Computed values

| formula | symmetry | case | functional | remark | result |
|---|---|---|---|---|---|
| MgZn3O4 | Pm-3m | - | HSE | or more | HSE06 minimum direct CB1–CB2 splitting near the CBM 3.00 eV |
| Mg5SrP4 | P-3m1, trigonal | carriers: electrons | a calculation of masses (PBEsol's bands fitted to HSE06's, without spin-orbit coupling) | - | HSE06 minimum direct CB1–CB2 splitting near the CBM 0.38 eV; limited conduction-band DOS effective mass from HSE06 1.21 m_0 |